Computed values

Crystal & Space group & Case & Functional & Result \\
\hline
Ba2LaFe3O9 & P-3m1 & (10-11) surface, ending in half a plane of FeO2 over O, from the bulk band edges & hybrid DFT (HSE06) & surface ionization potential (IP) 5.20 eV \\
SrCa4S5 & C2/m & (010) surface, 8.1 Å film & r²SCAN+D3(BJ) & surface ionization potential (IP) 4.59 eV \\
(001) AgPtAsS$_{2}$ surface & Cmc2$_{1}$, No. 36 & S-terminated, with S and AgPt beneath, from the bulk band edges & DFT (r2SCAN) & surface ionization potential (IP) 5.80 eV \\
(001) C$_{18}$H$_{12}$CuKN$_{2}$O$_{2}$ surface & P$\bar{1}$, No. 2 & terminated by H (out of CH), with H, H (out of CH), C, C, C, C (out of CH), 2 H, C, C (out of CH) and CH beneath, from the bulk band edges & r²SCAN+rVV10 & surface ionization potential (IP) 3.86 eV \\
(110) PtSnTe surface & P2$_{1}$3, No. 198 & terminated by 2 Te, with Pt$_{2}$SnTe beneath, from the bulk band edges & DFT (r2SCAN) & surface ionization potential (IP) 5.28 eV \\
Gd6MoO12 & R-3 & (0001) surface, ending in 3 O over 3 O and 3 Gd, from the bulk band edges & DFT (r2SCAN) & surface ionization potential (IP) 5.97 eV \\
ZrSn$_{2}$Se$_{6}$ & R$\bar{3}$, No. 148 & two-dimensional (2D) nanosheet, 1 layer & DFT (LDA) & surface ionization potential (IP) 6.19 eV \\
MnFeO(BO$_{3}$) & Pnma, No. 62 & (110)-oriented surface, terminated by half a plane of O, with O beneath, from the bulk band edges & r²SCAN+U & surface ionization potential (IP) 4.70 eV \\
(010) BaZr$_{2}$F$_{10}$ surface & C2/c, No. 15 & terminated by 2 F, with BaF$_{2}$ beneath, from the bulk band edges & hybrid DFT (HSE06) & surface ionization potential (IP) 10.31 eV \\
(11$\bar{2}$0) CdIn$_{4}$Sb$_{4}$S surface & R3m, No. 160 & 9.1 Å film & hybrid DFT (HSE06) & surface ionization potential (IP) 5.09 eV \\
scheelite-type ScVO4 & I41/a & (101) surface, ending in ScO over O, from the bulk band edges & hybrid DFT (HSE06) & surface ionization potential (IP) 7.50 eV \\
HfPt3Se8 & - & sheet & HISS & ionization potential (IP) 5.99 eV \\
(211) YCu$_{7}$O$_{12}$ surface & Im$\bar{3}$, No. 204 & O-terminated, with YCu (out of YCu$_{3}$), O, O and O beneath, from the bulk band edges & DFT (r2SCAN) & surface ionization potential (IP) 6.03 eV \\
CaCrP2O7 & P-1 & (101) surface, ending in 2 O over Cr, from the bulk band edges & r²SCAN+U & surface ionization potential (IP) 5.42 eV \\
K2SrCu(NO2)6 & Fmmm & (010) surface, ending in 2 O over SrCuN4O4, from the bulk band edges & DFT (r2SCAN) & surface ionization potential (IP) 5.41 eV \\
(101) SrMgO$_{2}$ surface & Pnma, No. 62 & - & DFT (r2SCAN) & surface ionization potential (IP) 4.04 eV \\